First-principles data

RbNaS (P4/nmm) (at 300 K) was studied in r2SCAN+rVV10, where its median mean free path of heat carriers equals 26 nm, its median speed of heat-carrying phonons equals 2.0 km s⁻¹ and its median lifetime of the phonons responsible for heat conduction equals 11 ps.
Within r2SCAN+U, Cu2NiO3 (Pmmn) (at 300 K) is found to have a median mean free path of heat carriers of 110 nm, a median speed of heat-carrying phonons of 2.9 km s⁻¹ and a median lifetime of the phonons responsible for heat conduction of 33 ps.
Within r2SCAN, CaBiO3 (R3) (at 600 K) is found to have a median mean free path of heat carriers of 23 nm, a median speed of heat-carrying phonons of 2.4 km s⁻¹ and a median lifetime of the phonons responsible for heat conduction of 8.2 ps.
Cr2MoO6 (P42/mnm) (at 600 K) was studied in r2SCAN+U, where its median mean free path of heat carriers equals 28 nm, its median speed of heat-carrying phonons equals 4.2 km s⁻¹ and its median lifetime of the phonons responsible for heat conduction equals 5.5 ps.